[r²SCAN+rVV10] triclinic C13H9ClO2 (space group P-1, triclinic): electric field gradient Vzz at Cl = 34.8 ×10²¹ V/m², electric field gradient asymmetry η at the chlorine nucleus = 0.10, magnitude of the Cl quadrupole coupling constant = 68.7 MHz, Cl NQR frequency ν_NQR (highest line) = 34.4 MHz
[r²SCAN+rVV10] Na3AuTe2Br12 (space group P-1): atomic volume = 30.7 Å^3/atom
[r²SCAN+rVV10] manganese arsenide (10-10) covered by BaAg2(011): work of separation = 1.41 J/m2, shortest nearest-neighbour distance across the interface = 2.59 Å, work function of BaAg2 minus that of MnAs = -2.53 eV
[r²SCAN with spin–orbit coupling] CuPt-ordered In0.5Ga0.5P (space group R3m, rhombohedral), p-type transport: Seebeck coefficient S at T = 300 K and doping concentration 1e+18 cm⁻³ = 472 uV/K, Seebeck coefficient S at T = 300 K and doping concentration 1e+19 cm⁻³ = 284 uV/K, Seebeck coefficient S at T = 300 K and doping concentration 1e+20 cm⁻³ = 126 uV/K, Seebeck coefficient S at T = 300 K and doping concentration 1e+21 cm⁻³ = 45 uV/K